Compound & Space group & Method & Remark & Electro-optic coefficient r$_{51}$ [pm/V] & Electro-optic coefficient r$_{13}$ [pm/V] & Electro-optic coefficient r$_{23}$ [pm/V] & Electro-optic coefficient r$_{42}$ [pm/V] & Electro-optic coefficient r$_{33}$ [pm/V] \\
\hline
In2 S1 Te2 & Imm2 & r2SCAN and r2SCAN+rVV10 & signs depend on the cell's orientation & 11.7 & 5.80 & -3.39 & -3.15 & 2.37 \\